DFT results

Compound  Symmetry  Method  Remark  Result
orthorhombic CuInS2  No. 33  HSE06 hybrid DFT  -  conventional cell volume (Z = 4) 344.8 Å³
cubic F4InMn  No. 215  DFT-LDA  not the ground state  volume of the unit cell (Z = 1) 104.1 Å³; volume per atom 17.35 Å³
B2 FeV  -  GGA-PBEsol  -  volume of the conventional unit cell 22.86 Å³; number of formula units Z 1; volume per atom 11.43 Å³
orthorhombic O5PdRaSr2  No. 71  PET-MAD-S 1.6 (machine-learned potential)  -  conventional cell volume 280.9 Å³; number of atoms in the cell 18
rhombohedral Co3IrTi2  No. 166  PET-OMAD-S (machine-learned potential)  -  unit cell volume (hexagonal axes, Z = 3) 227.8 Å³; volume per atom 12.66 Å³
Ni3Ga2Si4  Immm  r2SCAN meta-GGA  -  unit cell volume 242.3 Å³; number of formula units Z 2
tetragonal PdSc5Si4  No. 123  GGA-PBEsol  -  conventional cell volume 173.4 Å³; number of atoms in the cell 10; volume per atom 17.34 Å³
CuO  Fm-3m  vdW-DF-C09  -  volume of the unit cell 73.38 Å³; number of formula units Z 4
Ru  Fm-3m  GGA-PBEsol  -  volume of the unit cell 53.51 Å³; number of atoms in the cell 4
trigonal CMoSe2Ta  No. 156  HSE06+D3(BJ)  -  conventional cell volume (Z = 1) 77.87 Å³
rhombohedral RuTi2Zr2  No. 166  r2SCAN meta-GGA  -  volume of the conventional unit cell (hexagonal axes) 277.0 Å³; number of atoms in the cell 15
orthorhombic KLaO6Ti2  No. 38  GGA-PBE  -  unit-cell volume 246.1 Å³; number of atoms in the cell 20; volume per atom 12.30 Å³
tetragonal CaGeSiZn2  No. 119  DFT-LDA  -  cell volume 177.8 Å³; number of atoms in the cell 10; volume per atom 17.78 Å³
tetragonal BrH5Rb2Sn2  No. 123  PET-OMAD-S (machine-learned potential)  -  conventional cell volume 207.2 Å³; number of formula units Z 1; volume per atom 20.72 Å³
rhombohedral GeMgTe2  No. 166  WC  -  cell volume V (hexagonal axes, 12 atoms) 312.5 Å³
orthorhombic CdMgSSe  No. 25  r2SCAN meta-GGA  -  unit cell volume (8 atoms) 163.6 Å³
orthorhombic Al2Co3Sn2  No. 71  r2SCAN meta-GGA  -  volume of the unit cell 206.9 Å³; number of formula units Z 2
Tl2AgCuCl6  I4/mmm  r²SCAN+rVV10  -  cell volume 472.6 Å³; number of atoms in the cell 20; volume per atom 23.63 Å³
monoclinic ScOF  P21/c  r2SCAN meta-GGA  -  unit cell volume 138.4 Å³; number of formula units Z 4; volume per atom 11.53 Å³
Ag  -  GGA-PBE  -  conventional cell volume (4 atoms) 71.18 Å³
Zr3Ga2  P4/mbm  GGA-PBE  -  conventional cell volume (Z = 2) 200.6 Å³
tetragonal GeO4Zr  No. 123  r2SCAN meta-GGA  -  cell volume 60.57 Å³; number of formula units Z 1
rhombohedral KO2Tl  No. 166  GGA-PBEsol  -  conventional cell volume (hexagonal axes) 186.4 Å³; number of formula units Z 3; volume per atom 15.54 Å³
cubic Ca4SSe3  No. 221  GGA-PBE  -  cell volume (8 atoms) 207.7 Å³
Te2Se  C2  r²SCAN+D3(BJ)  -  unit-cell volume (Z = 2) 187.4 Å³
orthorhombic Mg3PtSe2Te2  No. 47  PET-OMat-S (machine-learned potential)  -  conventional cell volume (Z = 1) 185.8 Å³; volume per atom 23.22 Å³
ScMg3  Fm-3m  r2SCAN meta-GGA  -  volume of the unit cell (Z = 4) 359.0 Å³
tetragonal AlMnNi6  No. 123  GGA-PBE  -  unit cell volume (8 atoms) 90.80 Å³; volume per atom 11.35 Å³
tetragonal HfNNi2  No. 139  r2SCAN meta-GGA  -  unit-cell volume 94.80 Å³; number of formula units Z 2
rhombohedral Te2TlY  No. 160  BLYP  -  unit cell volume (hexagonal axes) 462.0 Å³; number of atoms in the cell 12
rock-salt CsH  -  r2SCAN meta-GGA  -  cell volume V 259.6 Å³; number of formula units Z 4; volume per atom 32.45 Å³
LiPbNO  R3m  SCAN+rVV10  -  cell volume V (hexagonal axes) 172.7 Å³; number of atoms in the cell 12; volume per atom 14.39 Å³